Calculated properties

crystal; space group; theory; result
cubic gold calcium bismuth antimonide Au4Ca4Bi3Sb; No. 215; GGA-PBEsol; "cell volume V 315.8 Å³; number of atoms in the cell 12"
cubic iron palladium carbide Fe3PdC; No. 221; rSCAN; "cell volume V 57.65 Å³; number of formula units Z 1; volume per atom 11.53 Å³"
rhombohedral Sb2Te3; R-3m; r2SCAN+D3(BJ); "cell volume V (hexagonal axes) 491.0 Å³; number of atoms in the cell 15"
hexagonal La-Pt compound LaPt; No. 194; HSEsol; "cell volume V 103.3 Å³; number of atoms in the cell 4"